Calculated properties

[r²SCAN+U] rhodochrosite (MnCO3) (space group R-3c): centroid of the Mn-projected phonon DOS = 182 cm⁻¹, centroid of the C-projected phonon DOS = 1011 cm⁻¹, centroid of the O-projected phonon DOS = 518 cm⁻¹
[r²SCAN+rVV10] In₂CuAgTe₄ (space group I-42m): first moment of the normalized phonon density of states = 110 cm⁻¹, Debye characteristic temperature from the first moment of the phonon spectrum = 211 K, largest frequency gap in the phonon band structure = 8 cm⁻¹, vibrational energy at 0 K = 20.5 meV/atom, mass-specific isochoric heat capacity at 298 K = 0.213 kJ/(kg K)